Calculated properties

PET-OMat-S (machine-learned potential) predicts that GaAl2As3 (P3m1) has a cell volume (Z = 1) of 141.8 Å³.

DFT (PBE) predicts that TiCd (P4/nmm) has a conventional cell volume (4 atoms) of 76.20 Å³ and a volume per atom of 19.05 Å³.

DFT (PBEsol) gives NaMgAs (P4/nmm) a unit-cell volume of 136.5 Å³ and a number of formula units Z of 2.

r2SCAN meta-GGA gives Sr₂AsCl (I4₁/amd) a unit cell volume (Z = 4) of 495.2 Å³.

r2SCAN+U gives Na₂Al₂O(BO₃)₂ (P312) a unit cell volume (Z = 1) of 153.7 Å³.

DFT (PBEsol) gives Hf₅NbN₆ (P2/m) a unit-cell volume of 134.3 Å³ and a number of formula units Z of 1.

rMS-RPBEl gives CaPbTe₂ (R3̄m) a unit cell volume (hexagonal axes, Z = 3) of 416.1 Å³.

DFT (PBEsol) gives SnSiO4 (P2221) a unit cell volume of 213.2 Å³, a number of formula units Z of 2 and a volume per atom of 17.76 Å³.

PBE+D3(BJ) gives MoSeS (P6̄m2) a volume of the unit cell (Z = 4) of 221.2 Å³ and a volume per atom of 18.44 Å³.

rev-vdW-DF2 gives NbGa (Pnma) a unit-cell volume of 133.3 Å³ and a number of atoms in the cell of 8.

MACE-MPA-0 (machine-learned potential) gives MnCo2In (Fm-3m) a conventional cell volume of 218.4 Å³ and a number of atoms in the cell of 16.

r2SCAN+rVV10 gives NaLi3TiO4 (I41/a) a unit cell volume of 1567 Å³, a number of atoms in the cell of 144 and a volume per atom of 10.88 Å³.

r2SCAN+rVV10 predicts that Cs2PbCrCl6 (I4/m) has a volume of the unit cell (Z = 2) of 599.6 Å³.

r2SCAN meta-GGA predicts that Ir₃RuS₈ (R3̄) has a volume of the conventional unit cell (hexagonal axes, 36 atoms) of 555.3 Å³.

r2SCAN meta-GGA gives LaPd2Zn (Pnma) a volume of the unit cell of 311.8 Å³ and a number of atoms in the cell of 16.

r2SCAN+rVV10 gives Ba₂SiTe₄ (P2₁/m) a cell volume V (14 atoms) of 519.1 Å³.

r2SCAN meta-GGA predicts that Hf₁₁Ru (Immm) has a unit cell volume (24 atoms) of 510.8 Å³.

GFN1-xTB (tight binding) predicts that AlB₅N₆ (P3m1) has a unit cell volume (Z = 1) of 81.15 Å³.

RPBE predicts that zincblende ZnSe (F4̄3m) has a volume of the conventional unit cell of 197.5 Å³ and a number of atoms in the cell of 8.

r2SCAN meta-GGA gives PdGeRuO₆ (P4₂nm) a unit cell volume (Z = 2) of 183.8 Å³ and a volume per atom of 10.21 Å³.

PET-OMat-S (machine-learned potential) predicts that HfWN2 (P3m1) has a unit cell volume of 53.85 Å³ and a number of atoms in the cell of 4.

DFT (PBEsol) predicts that fcc NiH has a volume of the unit cell of 49.38 Å³, a number of formula units Z of 4 and a volume per atom of 6.173 Å³.

r2SCAN meta-GGA gives CeCu2SiGe (I4mm) (remark: doubtful) a cell volume (Z = 2) of 169.7 Å³.

optB88-vdW gives epsilon-TaN (P6̄2m) a unit cell volume (Z = 3) of 68.47 Å³ and a volume per atom of 11.41 Å³.